First-principles data

According to r2SCAN+U, Cs2Ni(O2)2 (Immm) has a volume of 23.4 Å³ per atom.